Calculated properties

[r²SCAN+rVV10] trigonal BiCl (bismuth monochloride) [No. 164]: magnetic moment per atom = 0.0 μB/atom
[GGA-PBEsol] monoclinic potassium silver gold oxide (K2AgAuO2) [No. 12]: K_0 = 15 GPa
[r²SCAN] orthorhombic LaSO [No. 64], (010) in-plane biaxial strain of -3.6% (remark: doubtful): m_h* (harmonic average over directions) = 1.062 m_e
[r²SCAN+rVV10 with HSE06 band edges] CdI2-type nickel dioxide, nitrogen replacing oxygen: zero-phonon line energy E_ZPL for capture of a hole by the defect with charge -1 = 1.66 eV, lattice relaxation energy for hole capture by the -1 charge state = 0.16 eV, mean phonon energy ħω for hole capture at q = -1 = 62 meV, lower bound on the Huang–Rhys factor S for hole capture in charge state -1 = 2.6, classical activation energy for non-radiative capture of a hole by the defect with charge -1 = 3.40 eV, E_em (radiative h⁺ capture, initial charge -1) = 1.49 eV